{"compound": "Sr5Ti2N6", "space_group": "C2/c, monoclinic", "system": "Al_Ti, in the growth that favours it most", "method": "r²SCAN with HSE06 band edges", "formation energy (charge +2, Fermi level at VBM) [eV]": 1.02, "formation energy (charge 0, Fermi level at VBM) [eV]": 1.10, "formation energy (charge -1, Fermi level at VBM) [eV]": 1.75}
{"compound": "Rb2MoO2F4", "space_group": "Ama2", "system": "O vacancy, in the growth that favours it most", "method": "r²SCAN with HSE06 band edges", "remark": "further charges may be stable", "formation energy (charge +2, Fermi level at VBM) [eV]": -4.01, "formation energy (charge +1, Fermi level at VBM) [eV]": -2.48}
{"compound": "Li4SeO5", "space_group": "C2/c, monoclinic", "system": "Cu_Li, site 8f at 0.11 0.17 0.44, in the growth that favours it most", "method": "r²SCAN with HSE06 band edges", "formation energy (charge +1, Fermi level at VBM) [eV]": -0.60, "formation energy (charge 0, Fermi level at VBM) [eV]": 1.91, "formation energy (charge -1, Fermi level at VBM) [eV]": 6.21, "formation energy (charge -2, Fermi level at VBM) [eV]": 10.36}
{"compound": "SrAgAsO4", "space_group": "Cmcm", "system": "Li on Sr's site, in equilibrium with the phases into which the crystal would decompose", "method": "r²SCAN with HSE06 band edges", "remark": "further charges may be stable", "formation energy (charge 0, Fermi level at VBM) [eV]": 0.78, "formation energy (charge -1, Fermi level at VBM) [eV]": 2.09}
{"compound": "Sr4As2O", "space_group": "I4/mmm, tetragonal", "system": "N_O, in the growth that favours it most", "method": "r²SCAN+rVV10 with HSE06 band edges", "remark": "further charges may be stable", "formation energy (charge 0, Fermi level at VBM) [eV]": 0.77, "formation energy (charge -1, Fermi level at VBM) [eV]": 1.21}
{"compound": "Bi2TeS2", "space_group": "R3m, rhombohedral", "system": "V_Bi, site 3a at 0 0 0.21, in the growth that favours it most", "method": "r²SCAN+rVV10 with HSE06 band edges", "remark": "further charges may be stable", "formation energy (charge +3, Fermi level at VBM) [eV]": 0.85, "formation energy (charge +2, Fermi level at VBM) [eV]": 1.03, "formation energy (charge +1, Fermi level at VBM) [eV]": 1.16, "formation energy (charge -1, Fermi level at VBM) [eV]": 2.54, "formation energy (charge -3, Fermi level at VBM) [eV]": 3.22}
{"compound": "silver(I) nitrate", "space_group": "R3c, rhombohedral", "system": "F_O, in equilibrium with the phases into which the crystal would decompose", "method": "r²SCAN with HSE06 band edges", "formation energy (charge +1, Fermi level at VBM) [eV]": 0.94, "formation energy (charge 0, Fermi level at VBM) [eV]": 1.90, "formation energy (charge -1, Fermi level at VBM) [eV]": 3.43}
{"compound": "HfNb3O6", "space_group": "R-3, rhombohedral", "system": "V_O, site 18f at 0.02 0.2 0.67, in the growth that favours it most", "method": "r²SCAN with HSE06 band edges", "remark": "further charges may be stable", "formation energy (charge +2, Fermi level at VBM) [eV]": 2.29, "formation energy (charge 0, Fermi level at VBM) [eV]": 1.94, "formation energy (charge -1, Fermi level at VBM) [eV]": 3.40, "formation energy (charge -2, Fermi level at VBM) [eV]": 5.19}
{"compound": "SrS2", "space_group": "I4/mcm", "system": "interstitial H, in the growth that favours it most", "method": "r²SCAN with HSE06 band edges", "formation energy (charge +1, Fermi level at VBM) [eV]": 1.32, "formation energy (charge 0, Fermi level at VBM) [eV]": 1.64, "formation energy (charge -1, Fermi level at VBM) [eV]": 2.27}
{"compound": "silver tetrafluoroaurate", "space_group": "I4/mcm, tetragonal", "system": "V_Ag, in the growth that favours it most", "method": "r²SCAN with HSE06 band edges", "remark": "further charges may be stable", "formation energy (charge 0, Fermi level at VBM) [eV]": 0.37, "formation energy (charge -1, Fermi level at VBM) [eV]": 1.05}
{"compound": "Al2AsP", "space_group": "P-4m2", "system": "Al vacancy, in the growth that favours it most", "method": "r²SCAN with HSE06 band edges", "remark": "further charges may be stable", "formation energy (charge -3, Fermi level at VBM) [eV]": 7.63}
{"compound": "vanadia", "space_group": "Cc, monoclinic", "system": "Li_i, in the growth that favours it most", "method": "r²SCAN with HSE06 band edges", "remark": "further charges may be stable", "formation energy (charge +1, Fermi level at VBM) [eV]": -2.42, "formation energy (charge 0, Fermi level at VBM) [eV]": 0.20}
{"compound": "Cu2HgSiTe3Se", "space_group": "Cm, monoclinic", "system": "La_Hg, in the growth that favours it most", "method": "r²SCAN+rVV10 with HSE06 band edges", "formation energy (charge +1, Fermi level at VBM) [eV]": 1.68, "formation energy (charge 0, Fermi level at VBM) [eV]": 2.38}
{"compound": "2H-WS2", "space_group": "P63/mmc", "system": "interstitial W, in the growth that favours it most", "method": "r²SCAN+rVV10 with HSE06 band edges", "formation energy (charge +4, Fermi level at VBM) [eV]": 5.16, "formation energy (charge +3, Fermi level at VBM) [eV]": 4.33, "formation energy (charge +2, Fermi level at VBM) [eV]": 4.52, "formation energy (charge +1, Fermi level at VBM) [eV]": 5.17, "formation energy (charge 0, Fermi level at VBM) [eV]": 6.14, "formation energy (charge -1, Fermi level at VBM) [eV]": 7.25}
{"compound": "InPS4", "space_group": "I-4, tetragonal", "system": "Mn_In, in the growth that favours it most", "method": "r²SCAN with HSE06 band edges", "formation energy (charge -1, Fermi level at VBM) [eV]": 1.84, "formation energy (charge -2, Fermi level at VBM) [eV]": 5.73}
{"compound": "Ag2BiSbSe4", "space_group": "Imma", "system": "Sb vacancy, in the growth that favours it most", "method": "r²SCAN with HSE06 band edges", "formation energy (charge 0, Fermi level at VBM) [eV]": 0.36, "formation energy (charge -1, Fermi level at VBM) [eV]": 0.36, "formation energy (charge -2, Fermi level at VBM) [eV]": 0.37, "formation energy (charge -3, Fermi level at VBM) [eV]": 0.38}
{"compound": "Cu2CdSiTe2S2", "space_group": "Fmm2", "system": "In on Cd's site, in the growth that favours it most", "method": "r²SCAN with HSE06 band edges", "formation energy (charge +1, Fermi level at VBM) [eV]": 0.09, "formation energy (charge 0, Fermi level at VBM) [eV]": 0.83, "formation energy (charge -1, Fermi level at VBM) [eV]": 1.70}
{"compound": "Cs2RbInP2", "space_group": "Ibam, orthorhombic", "system": "P_i, in the growth that favours it most", "method": "r²SCAN+rVV10 with HSE06 band edges", "formation energy (charge +3, Fermi level at VBM) [eV]": 0.60, "formation energy (charge +2, Fermi level at VBM) [eV]": 0.37, "formation energy (charge +1, Fermi level at VBM) [eV]": 0.52, "formation energy (charge 0, Fermi level at VBM) [eV]": 0.90, "formation energy (charge -1, Fermi level at VBM) [eV]": 2.16}
{"compound": "Cu2MgO4", "space_group": "I41/a, tetragonal", "system": "V_O, in equilibrium with the phases into which the crystal would decompose", "method": "r²SCAN with HSE06 band edges", "remark": "further charges may be stable", "formation energy (charge +2, Fermi level at VBM) [eV]": -0.36, "formation energy (charge +1, Fermi level at VBM) [eV]": 0.45, "formation energy (charge 0, Fermi level at VBM) [eV]": 1.80}
{"compound": "MgGeN2", "space_group": "I-42d", "system": "Ge vacancy, in equilibrium with the phases into which the crystal would decompose", "method": "r²SCAN with HSE06 band edges", "formation energy (charge -3, Fermi level at VBM) [eV]": 16.69, "formation energy (charge -4, Fermi level at VBM) [eV]": 20.54}
{"compound": "calcium magnesium pyrophosphate", "space_group": "P-1, triclinic", "system": "Li_Mg, in the growth that favours it most", "method": "r²SCAN with HSE06 band edges", "remark": "further charges may be stable", "formation energy (charge 0, Fermi level at VBM) [eV]": 1.39, "formation energy (charge -1, Fermi level at VBM) [eV]": 3.22}
{"compound": "Bi3GaS6", "space_group": "Cmc21", "system": "S on Bi's site, site 8b at 0.19 0.4 0.07, in the growth that favours it most", "method": "r²SCAN+rVV10 with HSE06 band edges", "remark": "further charges may be stable", "formation energy (charge +1, Fermi level at VBM) [eV]": 0.07, "formation energy (charge 0, Fermi level at VBM) [eV]": 1.00, "formation energy (charge -1, Fermi level at VBM) [eV]": 1.91}
{"compound": "Sr3Al2As4", "space_group": "C2/c, monoclinic", "system": "La_Sr, site 4e at 0 0.1 0.25, in the growth that favours it most", "method": "r²SCAN+rVV10 with HSE06 band edges", "formation energy (charge +1, Fermi level at VBM) [eV]": -0.42, "formation energy (charge -1, Fermi level at VBM) [eV]": 3.07, "formation energy (charge -2, Fermi level at VBM) [eV]": 5.15}
{"compound": "cadmium silicon phosphide chalcopyrite", "system": "P_Si, in the growth that favours it most", "method": "r²SCAN with HSE06 band edges", "formation energy (charge +1, Fermi level at VBM) [eV]": -0.25, "formation energy (charge 0, Fermi level at VBM) [eV]": 1.54, "formation energy (charge -1, Fermi level at VBM) [eV]": 3.35, "formation energy (charge -2, Fermi level at VBM) [eV]": 5.75, "formation energy (charge -3, Fermi level at VBM) [eV]": 8.32}
{"compound": "BaPt2S3", "space_group": "P41212", "system": "P on S's site, site 4a at 0.74 0.74 0, in the growth that favours it most", "method": "r²SCAN with HSE06 band edges", "formation energy (charge -1, Fermi level at VBM) [eV]": 1.24}
{"compound": "CaGa2Se4", "space_group": "Fddd", "system": "Ca on Ga's site, site 32h at 0.08 0.3 0.25, in the growth that favours it most", "method": "r²SCAN with HSE06 band edges", "remark": "further charges may be stable", "formation energy (charge 0, Fermi level at VBM) [eV]": 2.04, "formation energy (charge -1, Fermi level at VBM) [eV]": 2.76}
{"compound": "AgAuTeSe3", "space_group": "P21/m, monoclinic", "system": "V_Se, site 2e at 0.4 0.25 0.35, in the growth that favours it most", "method": "r²SCAN+rVV10 with HSE06 band edges", "remark": "further charges may be stable", "formation energy (charge +2, Fermi level at VBM) [eV]": 2.03, "formation energy (charge +1, Fermi level at VBM) [eV]": 2.08, "formation energy (charge 0, Fermi level at VBM) [eV]": 1.37}
{"compound": "Cu6Hg3As4S12", "space_group": "R3, rhombohedral", "system": "Co_As, site 9b at 0.17 0.12 0.99, in the growth that favours it most", "method": "r²SCAN with HSE06 band edges", "formation energy (charge 0, Fermi level at VBM) [eV]": 1.47, "formation energy (charge -1, Fermi level at VBM) [eV]": 2.01, "formation energy (charge -2, Fermi level at VBM) [eV]": 3.30, "formation energy (charge -3, Fermi level at VBM) [eV]": 4.81, "formation energy (charge -4, Fermi level at VBM) [eV]": 6.32}
{"compound": "2H-tungsten diselenide", "space_group": "P63/mmc, hexagonal", "system": "Pt_W, in the growth that favours it most", "method": "r²SCAN+rVV10 with HSE06 band edges", "formation energy (charge -4, Fermi level at VBM) [eV]": 8.95}
{"compound": "AsSe2", "space_group": "C2, monoclinic", "system": "O_Se, site 4c at 0.2 0.38 0.35, in the growth that favours it most", "method": "r²SCAN+rVV10 with HSE06 band edges", "remark": "further charges may be stable", "formation energy (charge 0, Fermi level at VBM) [eV]": 0.54}
{"compound": "InAl2Sb3", "space_group": "Cc, monoclinic", "system": "Sb_Al, site 4a at 0.0 0.42 1.0, in the growth that favours it most", "method": "r²SCAN+rVV10 with HSE06 band edges", "formation energy (charge +2, Fermi level at VBM) [eV]": 0.38, "formation energy (charge +1, Fermi level at VBM) [eV]": 0.88, "formation energy (charge 0, Fermi level at VBM) [eV]": 1.77, "formation energy (charge -1, Fermi level at VBM) [eV]": 3.18, "formation energy (charge -2, Fermi level at VBM) [eV]": 4.75, "formation energy (charge -3, Fermi level at VBM) [eV]": 6.60}
{"compound": "Hf2N2Se", "space_group": "P63/mmc, hexagonal", "system": "Se_i, in the growth that favours it most", "method": "r²SCAN with HSE06 band edges", "remark": "further charges may be stable", "formation energy (charge +3, Fermi level at VBM) [eV]": 5.28, "formation energy (charge +2, Fermi level at VBM) [eV]": 5.01, "formation energy (charge +1, Fermi level at VBM) [eV]": 5.73, "formation energy (charge 0, Fermi level at VBM) [eV]": 6.32}